{"formula": "monoclinic AuGeTe4", "sg": "C2/m", "xc": "HSE06", "min. optical phonon freq. at Γ (imag. as negative) [1/cm]": 45.25}
{"formula": "orthorhombic intermetallic WRuIr2", "sg": "Ama2", "xc": "SevenNet-l3i5 (machine-learned potential)", "min. optical phonon freq. at Γ (imag. as negative) [1/cm]": 65.96}